DFT results

SrLa2Au3 (P4/mmm) was studied in DFT (r2SCAN), where its energy above the hull (EAH) equals 46 meV per atom, its cohesive energy Ec equals 4.15 eV atom⁻¹, its N(EF) equals 0.73 per eV per atom, its unrenormalised electronic heat capacity coefficient equals 10.38 mJ/(mol K²), its D_calc equals 9.69 g cm⁻³ and its energy of formation including the spin-orbit interaction equals -0.839 eV atom⁻¹. Within r2SCAN, harmonic, orthorhombic AlY6Si2 (Immm, No. 71) is found to have a S_vib(298 K, r2SCAN) of 309.6 J/(mol K), a largest vibrational wavenumber at the Brillouin-zone centre (r2SCAN, LO shift omitted) of 409 cm-1, a most negative vibrational frequency with the r2SCAN meta-GGA (0 if all frequencies are real) of 0 cm-1, a lowest zone-center optical phonon frequency from r2SCAN (imaginary modes shown as negative) of 58 cm-1, an average phonon frequency (r2SCAN) of 163 cm-1 and a zero-point energy EZP from r2SCAN phonons of 30.3 meV per atom. triclinic GaPS2Se2 (P1, No. 1) was studied in DFT-PBEsol, where its softest optical mode frequency at q = 0 (negative if unstable) equals 65.66 cm-1, its orientationally averaged electronic relative permittivity εr,∞ equals 6.925, its mean coefficient of linear thermal expansion at T = 300 K equals 14.06 ppm/°C, its Gruneisen gamma at 300 K equals 0.575, its heat capacity at constant pressure (300 K) equals 133.98 J/(mol K) and its standard entropy at 298.15 K equals 190.92 J/(mol K). ScHf2Ni4Si4 (Immm) was studied in DFT (r2SCAN), where its energy above the hull (EAH) equals 0.0 meV per atom, its cohesive energy Ec equals 5.79 eV atom⁻¹, its N(EF) equals 0.57 per eV per atom, its unrenormalised electronic heat capacity coefficient equals 14.6 mJ/(mol K²), its D_calc equals 8.09 g cm⁻³ and its energy of formation including the spin-orbit interaction equals -0.876 eV atom⁻¹. monoclinic Sn6SbTe3Se2 (C2/m, No. 12) was studied in r2SCAN+rVV10, where its energy above the hull (EAH) equals 39 meV per atom, its cohesive energy Ec equals 3.31 eV atom⁻¹, its N(EF) equals 0.34 per eV per atom, its unrenormalised electronic heat capacity coefficient equals 9.5 mJ/(mol K²), its D_calc equals 6.49 g cm⁻³ and its energy of formation including the spin-orbit interaction equals -0.255 eV atom⁻¹. monoclinic Tl4SiS4 (Cc, No. 9) was studied in r2SCAN+rVV10, where its Cv(50 K) equals 112.5 J/(mol K), its Cv(100 K) equals 156.6 J/(mol K), its Cv(200 K) equals 193.5 J/(mol K), its Cv(298 K) equals 207.9 J/(mol K), its Cv(600 K) equals 219.6 J/(mol K) and its Cv(1000 K) equals 222.3 J/(mol K). Within PBEsol+DMFT, tetragonal Pb5CoGd (P4/mmm, No. 123) (+2% (001) biaxial strain, out-of-plane dimension fixed) is found to have an electronic specific heat coefficient of 19.887 mJ/(mol K²). monoclinic Nb2NiSe6 (C2/m, No. 12) was studied in PBEsol+DMFT, where its electronic specific heat coefficient equals 5.625 mJ/(mol K²). Within DFT (r2SCAN), MgIrP (P-62m) is found to have an energy above the hull (EAH) of 20 meV per atom, a cohesive energy Ec of 4.77 eV atom⁻¹, a N(EF) of 0.18 per eV per atom, an unrenormalised electronic heat capacity coefficient of 1.29 mJ/(mol K²), a D_calc of 9.40 g cm⁻³ and an energy of formation including the spin-orbit interaction of -0.683 eV atom⁻¹. Within PBEsol+DMFT, monoclinic RuCo4Ir3 (Cm, No. 8) is found to have an electronic specific heat coefficient of 45.912 mJ/(mol K²). Within PBEsol+DMFT, tetragonal ZnCo3 (110) (P4/mmm, No. 123) (7.1 Å thin film) is found to have an electronic specific heat coefficient of 79.04 mJ/(mol K²). Within DFT (r2SCAN), tetragonal Rh2Ni2AsP (P4mm, No. 99) is found to have an energy above the hull (EAH) of 3 meV per atom, a cohesive energy Ec of 4.97 eV atom⁻¹, a N(EF) of 0.13 per eV per atom, an unrenormalised electronic heat capacity coefficient of 1.86 mJ/(mol K²) and a D_calc of 9.52 g cm⁻³. Within DFT (r2SCAN), LaNi10Si2 (Immm) is found to have an energy above the hull (EAH) of 82 meV per atom, a cohesive energy Ec of 4.92 eV atom⁻¹, a N(EF) of 0.74 per eV per atom, an unrenormalised electronic heat capacity coefficient of 22.5 mJ/(mol K²) and a D_calc of 8.23 g cm⁻³. tetragonal Cu3Ra2O4Cl2 (I4/mmm, No. 139) was studied in DFT (r2SCAN), where its energy above the hull (EAH) equals 5 meV per atom, its cohesive energy Ec equals 4.32 eV atom⁻¹, its N(EF) equals 0.14 per eV per atom, its unrenormalised electronic heat capacity coefficient equals 3.6 mJ/(mol K²), its D_calc equals 5.63 g cm⁻³ and its energy of formation including the spin-orbit interaction equals -1.718 eV atom⁻¹. Within DFT (r2SCAN), tetragonal AgZr2Hf (P4/mmm, No. 123) is found to have an energy above the hull (EAH) of 14 meV per atom, a cohesive energy Ec of 5.22 eV atom⁻¹, a N(EF) of 0.70 per eV per atom, an unrenormalised electronic heat capacity coefficient of 6.60 mJ/(mol K²), a D_calc of 9.10 g cm⁻³ and an energy of formation including the spin-orbit interaction of -0.073 eV atom⁻¹. Within DFT (r2SCAN), trigonal IrAlBiO6 (P-31c, No. 163) is found to have a Cv(50 K) of 30.6 J/(mol K), a Cv(100 K) of 66.6 J/(mol K), a Cv(200 K) of 129.6 J/(mol K), a Cv(298 K) of 167.4 J/(mol K), a Cv(600 K) of 207.0 J/(mol K) and a Cv(1000 K) of 217.8 J/(mol K). Within PET-OMat, harmonic, at constant volume, on a structure that the potential relaxed and DFT didn't, Sc4B3Bi (P-6m2) is found to have a lattice specific heat Cv at 298 K (harmonic phonons, ML potential) of 160.0 J/(mol K). normal spinel In2MgS4 was studied in DFT (r2SCAN), where its Cv(50 K) equals 37.8 J/(mol K), its Cv(100 K) equals 91.0 J/(mol K), its Cv(200 K) equals 142.8 J/(mol K), its Cv(298 K) equals 158.9 J/(mol K), its Cv(600 K) equals 170.1 J/(mol K) and its Cv(1000 K) equals 172.9 J/(mol K). Within PBEsol+DMFT, tetragonal Ir3Mn (P4/mmm, No. 123) (biaxially strained by +1.5% in the (110) plane) (remark: not the ground state) is found to have an electronic specific heat coefficient of 27.984 mJ/(mol K²). Within PBEsol+DMFT, YNiGe (P4/nmm) is found to have an electronic specific heat coefficient of 8.607 mJ/(mol K²). Within DFT (r2SCAN), triclinic GaPSeS3 (P1, No. 1) is found to have a vib. entropy (50 K) of 21.0 J/(mol K), a vib. entropy (100 K) of 58.8 J/(mol K), a vib. entropy (200 K) of 123.6 J/(mol K), a vib. entropy (298 K) of 172.2 J/(mol K), a vib. entropy (600 K) of 268.2 J/(mol K) and a vib. entropy (1000 K) of 343.2 J/(mol K). tetragonal TiZrGe (I4/mmm, No. 139) was studied in PBEsol+DMFT, where its electronic specific heat coefficient equals 9.414 mJ/(mol K²). rhombohedral Ir8Y3Ca (R3m, No. 160) was studied in DFT (r2SCAN), where its energy above the hull (EAH) equals 0.0 meV per atom, its cohesive energy Ec equals 6.75 eV atom⁻¹, its N(EF) equals 0.74 per eV per atom, its unrenormalised electronic heat capacity coefficient equals 20.8 mJ/(mol K²), its D_calc equals 14.31 g cm⁻³ and its energy of formation including the spin-orbit interaction equals -0.802 eV atom⁻¹. Within DFT (r2SCAN), K3Rh(C2O4)2Cl2·4H2O (C2/m) is found to have a vib. entropy (50 K) of 69 J/(mol K), a vib. entropy (100 K) of 198 J/(mol K), a vib. entropy (200 K) of 417 J/(mol K), a vib. entropy (298 K) of 588 J/(mol K), a vib. entropy (600 K) of 954 J/(mol K) and a vib. entropy (1000 K) of 1266 J/(mol K).